Calculated properties

Within DFT (r2SCAN), Zr3Ir2In3 (P-62m) is found to have a permittivity at 633 nm (ε1) of 1.7 and a permittivity at 633 nm (ε2) of 27. Fe3Co2 (I4/mmm) was studied in DFT (r2SCAN), where its permittivity at 633 nm (ε1) equals -1.9 and its permittivity at 633 nm (ε2) equals 17. fluorite-type Sn₂Pt (Fm3̄m, No. 225) was studied in DFT (r2SCAN), where its permittivity at 633 nm (ε1) equals 4.4 and its permittivity at 633 nm (ε2) equals 30. Within DFT (r2SCAN), tetragonal ZnPt₄Mg₂Si₃ (P4̄m2, No. 115) is found to have a permittivity at 633 nm (ε1) of -8.5 and a permittivity at 633 nm (ε2) of 18. CrRuRhSi (F-43m) was studied in DFT (r2SCAN), where its permittivity at 633 nm (ε1) equals 13 and its permittivity at 633 nm (ε2) equals 29. rhombohedral SnPt₈Sr₃ (R3m, No. 160) was studied in DFT (r2SCAN), where its permittivity at 633 nm (ε1) equals 3.0 and its permittivity at 633 nm (ε2) equals 25. tetragonal Sn₄InPd₁₅ (P4/mmm, No. 123) was studied in DFT (r2SCAN), where its permittivity at 633 nm (ε1) equals -11 and its permittivity at 633 nm (ε2) equals 33. monoclinic BiSc₄Sb₂Te (P2/m, No. 10) was studied in r2SCAN+rVV10, where its permittivity at 633 nm (ε1) equals 9.7 and its permittivity at 633 nm (ε2) equals 12. tetragonal Sc₂Zr₂CBi₂ (I4/mmm, No. 139) was studied in DFT (r2SCAN), where its permittivity at 633 nm (ε1) equals 6.2 and its permittivity at 633 nm (ε2) equals 11. tetragonal BiMg₈ (I4/mmm, No. 139) was studied in DFT (r2SCAN), where its permittivity at 633 nm (ε1) equals -25 and its permittivity at 633 nm (ε2) equals 15. Within r2SCAN+rVV10, monoclinic Ac₄B₄Br₅ (C2/m, No. 12) is found to have a permittivity at 633 nm (ε1) of 7.1 and a permittivity at 633 nm (ε2) of 3.0. Within DFT (r2SCAN), orthorhombic Ga₇Ag₅Sr (Imm2, No. 44) is found to have a permittivity at 633 nm (ε1) of -18 and a permittivity at 633 nm (ε2) of 25. monoclinic Bi₂Y₆Sb₃Te (C2/m, No. 12) was studied in r2SCAN+rVV10, where its permittivity at 633 nm (ε1) equals 10 and its permittivity at 633 nm (ε2) equals 11. Within DFT (r2SCAN), cubic Al₃Co₂Si (Fd3̄m, No. 227) is found to have a permittivity at 633 nm (ε1) of 2.8 and a permittivity at 633 nm (ε2) of 20. tetragonal AlGa₂Ti (I4/mmm, No. 139) was studied in DFT (r2SCAN), where its permittivity at 633 nm (ε1) equals 16 and its permittivity at 633 nm (ε2) equals 23. Within DFT (r2SCAN), γ-Al₁₂Mg₁₇ is found to have a permittivity at 633 nm (ε1) of -39 and a permittivity at 633 nm (ε2) of 27. tetragonal Zn₅AgIr₂Mg₂ (P4/mbm, No. 127) was studied in DFT (r2SCAN), where its permittivity at 633 nm (ε1) equals -7.5 and its permittivity at 633 nm (ε2) equals 18. Within DFT (r2SCAN), hexagonal InNb₄GeC₂ (P6̄m2, No. 187) is found to have a permittivity at 633 nm (ε1) of 6.7 and a permittivity at 633 nm (ε2) of 18. tetragonal Ga₃CdSr (I4̄m2, No. 119) was studied in DFT (r2SCAN), where its permittivity at 633 nm (ε1) equals 3.0 and its permittivity at 633 nm (ε2) equals 35. tetragonal UB₄ (P4/mbm, No. 127) was studied in DFT (r2SCAN), where its permittivity at 633 nm (ε1) equals 1.3 and its permittivity at 633 nm (ε2) equals 18. HfZrFeIr (F-43m) was studied in DFT (r2SCAN), where its permittivity at 633 nm (ε1) equals 2.5 and its permittivity at 633 nm (ε2) equals 18. tetragonal Ga₂CoMgLa (P4/mmm, No. 123) was studied in DFT (r2SCAN), where its permittivity at 633 nm (ε1) equals 7.2 and its permittivity at 633 nm (ε2) equals 20. Within DFT (r2SCAN), tetragonal GaRuZrSc (P4mm, No. 99) is found to have a permittivity at 633 nm (ε1) of 3.7 and a permittivity at 633 nm (ε2) of 30. Within DFT (r2SCAN), Y2NiRh (Amm2) is found to have a permittivity at 633 nm (ε1) of -4.2 and a permittivity at 633 nm (ε2) of 26.